First-principles data

crystal; space group; theory; net spin moment [μB/atom]
TiNiBe4; F-43m; r2SCAN; 0.33
RbSnGeSiP3; I4/m; r²SCAN+rVV10; 0.00